We ran r2SCAN on amorphous Mo59Ta41 (remark: a learned potential made the glass; this method failed its lab check) and found that its total thermal conductivity κ_tot at 600 K is 13.2 W/m-K.
We ran r2SCAN on amorphous Ta48Ti31Ni21 (remark: a learned potential made the glass; this method failed its lab check) and found that its total thermal conductivity κ_tot at 600 K is 10.1 W/m-K.